crystal	space group	system	functional	repulsion U in the frontier d bands by constrained RPA [eV]	Hund's coupling J in the frontier d bands by constrained RPA [eV]	ratio U/W of the frontier d bands by constrained RPA	ratio of the cost of moving an electron between two ions to its orbitals' spread by hopping
MoF3 (molybdenum trifluoride)	Cmmm	bands: r2scan	constrained RPA (on r2SCAN's bands without spin)	6.2	0.41	3.58	4.52
double perovskite strontium copper tungstate	-	-	constrained RPA (on PBEsol's bands without spin)	3.0	0.42	1.98	2.04
beta-titanium trichloride	-	bands: r2scan	constrained RPA (on r2SCAN's bands without spin)	4.4	0.39	1.17	1.57
perovskite KCuF3	I4/mcm	bands: r2scan	constrained RPA (on r2SCAN's bands without spin)	8.9	0.64	3.17	4.48
Cs2Ni(PO4)(OH)	P21/m	bands: r2scan	constrained RPA (on r2SCAN's bands without spin)	4.7	0.56	9.47	14.10